Computed values

* monoclinic K5Cr2S6 (Cc): r2SCAN+rVV10 unit-cell volume 1508 Å³, number of atoms in the cell 52, volume per atom 29.00 Å³